Computed values

With HSE06, we obtain for Ga_Si–H_i in 4H-silicon carbide a transition level above valence band (0/-2) of 2.60 eV and a transition level below conduction band (0/-2) of 0.54 eV.
Calculations on Te_Zn in CdTe2Zn (No. 156) with HSE06 yield a transition level above valence band (+1/0) of 0.20 eV, a transition level below conduction band (+1/0) of 1.49 eV, a transition level above valence band (0/-2) of 1.24 eV and a transition level below conduction band (0/-2) of 0.45 eV.
Calculations on Cl_O in tetragonal terbium phosphate with r2SCAN with HSE06 band edges (remark: 4f levels left out) yield a transition level above valence band (+1/-1) of 4.50 eV and a transition level below conduction band (+1/-1) of 3.38 eV.
Calculations on interstitial H in CaMgGe2O6 (C2/c) with r2SCAN with HSE06 band edges yield a transition level above valence band (+1/-1) of 4.16 eV and a transition level below conduction band (+1/-1) of 1.01 eV.
Experiment gives CdTe (F-43m) a defect level above the valence band of 58 meV, or 0.058 eV (for Li, shallow acceptor, Cd site) and a defect level above the valence band of 0.058 eV (for Li, acceptor). With r2SCAN+rVV10 with HSE06 band edges, we obtain for Li_Cd in wurtzite cadmium telluride a transition level above valence band (0/-1) of 0.07 eV and a transition level below conduction band (0/-1) of 1.54 eV.
Calculations on F_i in F2OPt (No. 29) with HSE06 yield a transition level above valence band (+1/0) of 0.15 eV, a transition level below conduction band (+1/0) of 2.26 eV, a transition level above valence band (0/-1) of 2.37 eV and a transition level below conduction band (0/-1) of 0.05 eV.
Calculations on V_In in Ba3BrInSe4 (No. 140) with r2SCAN+rVV10 with HSE06 band edges yield a transition level above valence band (+3/+1) of 0.53 eV, a transition level below conduction band (+3/+1) of 2.62 eV, a transition level above valence band (+1/-1) of 1.20 eV, a transition level below conduction band (+1/-1) of 1.95 eV, a transition level above valence band (-1/-3) of 1.55 eV and a transition level below conduction band (-1/-3) of 1.60 eV.
With HSE06, we obtain for interstitial Zr in Ca2ZrO4 (Pbam) (remark: further charges may be stable) a transition level above valence band (+2/+1) of 4.41 eV and a transition level below conduction band (+2/+1) of 1.05 eV.
Calculations on Mg_In in InO6Sr2Ta (No. 12) with HSE06 yield a transition level above valence band (+2/+1) of 0.68 eV, a transition level below conduction band (+2/+1) of 5.05 eV, a transition level above valence band (+1/-1) of 0.94 eV and a transition level below conduction band (+1/-1) of 4.78 eV.
With r²SCAN, we obtain for In_Zn–Sn_Zn in ZnO (zinc oxide) a transition level above valence band (+3/+2) of 0.83 eV and a transition level above valence band (+2/+1) of 1.05 eV.
With HSE06, we obtain for Cl_O in La3O3Sb (No. 12) (atomic position 4i: 0.06, 0, 0.2) a transition level above valence band (+1/0) of 0.58 eV and a transition level below conduction band (+1/0) of 0.72 eV.
With HSE06, we obtain for Pt_i in glassy O66.67Si33.33 (avg. over sites) (remark: this method failed its lab check; a learned potential made the glass; HSE06 spreads holes too much in silica) a transition level above valence band (+2/+1) of 1.25 eV, a transition level below conduction band (+2/+1) of 6.25 eV, a transition level above valence band (+1/0) of 3.00 eV, a transition level below conduction band (+1/0) of 4.50 eV, a transition level above valence band (0/-1) of 6.00 eV and a transition level below conduction band (0/-1) of 1.50 eV.
Calculations on V_Y in As2LaO2YZn2 (No. 99) with HSE06 yield a transition level above valence band (0/-1) of 0.01 eV, a transition level below conduction band (0/-1) of 1.56 eV, a transition level above valence band (-1/-2) of 0.06 eV, a transition level below conduction band (-1/-2) of 1.51 eV, a transition level above valence band (-2/-3) of 0.13 eV and a transition level below conduction band (-2/-3) of 1.44 eV.
Calculations on Sc_i in N6ScY5 (No. 12) with r2SCAN with HSE06 band edges (remark: further charges may be stable) yield a transition level above valence band (+3/+2) of 1.06 eV, a transition level below conduction band (+3/+2) of 0.01 eV, a transition level above valence band (+2/+1) of 1.06 eV, a transition level below conduction band (+2/+1) of 0.00 eV, a transition level above valence band (+1/0) of 1.07 eV and a transition level below conduction band (+1/0) of 0.00 eV.
Calculations on V vacancy in β-V2O5 (P21/m) (site 2e at 0.74 0.25 0.22) with r2SCAN+rVV10 with HSE06 band edges yield a transition level above valence band (0/-1) of 1.34 eV, a transition level below conduction band (0/-1) of 1.55 eV, a transition level above valence band (-1/-5) of 2.39 eV and a transition level below conduction band (-1/-5) of 0.50 eV.
Calculations on Cd_Ga–P_N in GaN (gallium nitride) with r²SCAN (remark: Cd_Ga–P_N can rearrange into a lower defect) yield a transition level above valence band (0/-1) of 0.89 eV.